Task: estimate the DFT-r2SCAN result for Ni₂RuSc₈ in C2/m.
Answer: elastic constant (C46) 8.4 GPa